Simulation summary

With r2SCAN, we obtain for Mg5Tc2 (space group No. 139) a G-modulus of 40 GPa and a Young's modulus of 99 GPa.
With r2SCAN+rVV10, we obtain for BaBr2EuI2 (space group No. 13) a nearest-neighbour bond length d(Eu–Br) of 3.03 Å, a nearest-neighbour bond length d(Eu–I) of 3.15 Å and a nearest-neighbour bond length d(Ba–Br) of 3.39 Å.
With r2SCAN+rVV10, we obtain for Ag2CeFr2Te4 (space group No. 12) a ΔH_f of -1.02 eV atom⁻¹.
With PBEsol, we obtain for InSiTi2 (space group No. 123) (using the Ti2InGa cell parameters) a Debye temperature Θ_D from the average sound velocity of 336.6 K.
With r2SCAN+rVV10, we obtain for Ba2Bi5Ga (space group No. 107) a bare intraband plasma frequency ħω_p of 3.50 eV, a minimum unscreened ħω_p over polarizations of 1.07 eV, a lowest bulk plasmon energy of 10.61 eV, a −ε_1/ε_2 at 633 nm of 0.11, a solar absorptance of an opaque sample of 43 % and a T_lum (film thickness 10 nm) of 23 %.
Calculations on a Rh (111)/cubic ZrO2 (111) junction with r2SCAN+rVV10 yield a shortest nearest-neighbor distance across the interface of 2.09 Å and an interface dipole barrier of 0.23 eV.
Calculations on ordered Ga0.2Al0.8Sb (space group No. 119) with PBEsol yield a transverse elastic wave velocity in the polycrystal of 2.561 km/s and a Debye temperature Θ_D from the average sound velocity of 275.8 K.
With r2SCAN+rVV10, we obtain for NbNiSe5 (space group No. 63) an imaginary part of the interband dielectric function at 0.5 eV of 29, an imaginary part of the interband dielectric function at 0.75 eV of 26, an imaginary part of the interband dielectric function at 1 eV of 23, an imaginary part of the interband dielectric function at 1.25 eV of 17, an imaginary part of the interband dielectric function at 1.5 eV of 15 and an imaginary part of the interband dielectric function at 2 eV of 15.
With HSE06+D3(BJ), we obtain for ReS8Sn2V (space group No. 44) a mean atomic volume of 18.5 A^3/atom.
Calculations on PaHTeS (space group R3m) with r2SCAN+rVV10 yield a splitting of the top two valence bands of 0.17 eV.
Calculations on AlIr3Ti2 (space group No. 123) with PET-OMat-S (machine-learned potential) yield a modulus of rigidity (Hill average) of 86.84 GPa, a polycrystalline Young's modulus (Hill) of 230.2 GPa, a single-crystal elastic constant C11 of 377.6 GPa, a single-crystal elastic constant C12 of 116.2 GPa, a single-crystal elastic constant C13 of 168.3 GPa and a single-crystal elastic constant C33 of 317.8 GPa.
With r2SCAN+rVV10, we obtain for F4InO2 (space group No. 12) a CBM effective mass of 8.00 m_e.